Simulation summary

- VRuHfSi2 (I-4m2, #119): DFT (LDA) (remark: doubtful) cell volume (Z = 2) 146.7 Å³
- Ca3PClBr2 (P4/mmm, #123): optB88-vdW cell volume (7 atoms) 195.5 Å³
- C2H7N3O2 (P-1): rVV10 cell volume 218.0 Å³, number of formula units Z 2, volume per atom 7.787 Å³
- NbTiGe4 (F222, #22): DFT (PBEsol) cell volume (Z = 4) 381.7 Å³
- pyrite-type CoTe2: DFT (PBE) cell volume 253.8 Å³, number of atoms in the cell 12, volume per atom 21.15 Å³
- Ti8Si5C (I-4, #82): DFT (PBEsol) cell volume 402.8 Å³, number of formula units Z 2, volume per atom 14.39 Å³
- LiF (Fm-3m): SevenNet-0+D3(BJ) (machine-learned potential) cell volume (Z = 4) 64.28 Å³, volume per atom 8.034 Å³
- L10 FePt (P4/mmm, #123): GAM (remark: not the ground state) cell volume (2 atoms) 28.75 Å³
- Mn2PbTlSeBr5 (Amm2, #38): r2SCAN+U+rVV10 cell volume 554.0 Å³, number of formula units Z 2
- Ni2Pt4Co3 (C2/m, #12): DFT (r2SCAN) cell volume (18 atoms) 234.1 Å³
- GdAlSi2 (P-3m1): DFT (r2SCAN) cell volume 159.1 Å³, number of atoms in the cell 8, volume per atom 19.89 Å³
- WN (P63/mmc): DFT (PBE) cell volume 40.85 Å³, number of formula units Z 2
- Zn9SrBa2 (R-3m, #166): DFT (r2SCAN) cell volume (hexagonal axes, Z = 3) 806.0 Å³
- TiIrCoAl (F-43m): WC cell volume (Z = 4) 212.3 Å³, volume per atom 13.27 Å³
- Cu2HfAs2 (P-3m1): MACE-MPA-0 (machine-learned potential) cell volume (Z = 1) 86.05 Å³
- ScInTeS5 (P1): MACE-MPA-0 (machine-learned potential) cell volume 241.7 Å³, number of formula units Z 1
- galena (PbS) (Fm-3m, #225): DFT (r2SCAN) cell volume (8 atoms) 213.2 Å³
- ScYB4 (Immm, #71): MACE-MPA-0 (machine-learned potential) cell volume 131.0 Å³, number of atoms in the cell 12
- CuAgLi (P3m1, #156): hybrid DFT (HSE06) cell volume 45.08 Å³, number of formula units Z 1
- Cu3SiTe (R-3m, #166): r2SCAN+rVV10 cell volume (hexagonal axes) 492.9 Å³, number of atoms in the cell 30
- Hg3Cd2Te5 (Imm2, #44): MACE-MPA-0 (machine-learned potential) cell volume 738.2 Å³, number of formula units Z 2
- PtCo (R-3m, #166): DFT (PBEsol) cell volume (hexagonal axes) 157.0 Å³, number of formula units Z 6, volume per atom 13.08 Å³
- BiCuNa2 (Cmcm, #63): DFT (r2SCAN) cell volume (16 atoms) 409.3 Å³
- 1T-ZrS2: DFT (LDA) cell volume 62.92 Å³, number of atoms in the cell 3